compound & space group & system & method & remark & result \\
\hline
BaCu5AuP2 & P4/mmm & - & DFT (r2SCAN) & - & electrons per atom (filled shells, P 3p) 4.4; band centre from the Fermi level (filled shells, P 3p) -3.52 eV \\
ZnPt2O6 & P-31m & - & hybrid DFT (HSE06) & - & calculated band gap 0.00 eV \\
Y3As2Te & P-3m1 & - & r2SCAN+rVV10 & - & states at the Fermi level 0.23 per eV per atom \\
SrPdPtGa$_{2}$ & P4/nmm & - & DFT (r2SCAN) & - & formation energy -0.87 eV per atom \\
V$_{6}$MoW$_{3}$ & Amm2 & - & DFT (PBEsol) & - & bulk modulus 242 GPa \\
NaLiNi$_{2}$O$_{4}$ & P$\bar{1}$ & - & WC & doubtful & density of states within about 0.4 eV of the Fermi level 0.434 states/eV per atom; spin polarisation near the Fermi level 68.42 %; largest spin moment on one atom 1.194 μB \\
LuTeI & P3m1 & - & r2SCAN+rVV10 & - & distance to the next valence band 0.00 eV \\
MnFe$_{2}$Ni & P3m1 & (11$\bar{2}$0) surface plane, t$_{film}$ = 7.3 Å & DFT (PBEsol) & doubtful & surface energy 3.11 J/m² \\